Computed values

tetragonal Sr2ZnMoO6 was studied in ensemble Monte Carlo (on r2SCAN's valleys corrected by HSE06) (remark: with imaginary phonons left out, with couplings borrowed from higher states), where its electron velocity roll-off from the peak field E_p to 2E_p equals 6 %, its peak electron drift velocity equals 0.70 10⁷ cm/s, its field E at which electron v_d reaches 90% of v_max equals 1300 kV/cm, its electron drift mobility in the field direction from Monte Carlo simulation equals 16 cm²/(V s), its average energy per electron in an electric field of 300 kV/cm equals 0.054 eV and its electron ⟨v⟩ over the first 50 nm travelled at F = 300 kV/cm equals 0.34 10⁷ cm/s.